LiAuTe (Cmcm, orthorhombic) by HSE → theoretical band gap 1.82 eV
Th₂As₃S (P4mm, tetragonal) by GGA-PBEsol → resistivity at 300 K of a square wire 8 nm wide 43.1 μΩ cm
(10-10)-oriented wurtzite ZnO surface (P6₃mc, hexagonal), thickness t = 8.5 Å by HSE06@PBE → theoretical band gap 2.63 eV [experiment: bulk ZnO (P63mc): band gap = 3.3 eV (298 K)]
SrCaTi2O6 (Ama2) by HSE → volume 11.6 Å³/atom
cubic CdF₂ by DFT-LDA → hole mass (harmonic mean over directions) 2.731 m_e
HfFe₂P (I4/mmm, tetragonal) by r²SCAN → density 10.62 g/cm³, energy above competing phases 572 meV/atom, cohesive energy 4.91 eV/atom, states at Fermi level 0.26 per eV per atom
rhombohedral Sb (R-3m, rhombohedral) by r²SCAN → density of states within about 0.2 eV of the Fermi level 0.053 states/eV per atom
PbSb₂Te₄ (R-3m, rhombohedral) by derived from perturbation theory for the dielectric response (r²SCAN) → largest principal refractive index 5.92, mean Born charge of Pb 5.74 e
Mn₃GaN (Pm-3m, cubic) by r²SCAN → density 6.51 g/cm³, energy above competing phases -17 meV/atom, cohesive energy 3.87 eV/atom, states at Fermi level 0.53 per eV per atom
Cu3Sb (Fm-3m) by PET-OMAD-S (machine-learned potential) → volume 14.4 Å³/atom
ordered Sc₀.₅Al₀.₅N (R3m, rhombohedral), +1.6% [1-100] uniaxial strain, lateral dimensions fixed by BLYP (remark: doubtful: the k-points may have missed a band edge, or a crossing of bands) → electron effective mass 1.73 m_e
La6Hg3Sb8 (C2) by r²SCAN+rVV10 → magnetic moment 0.00 μB/atom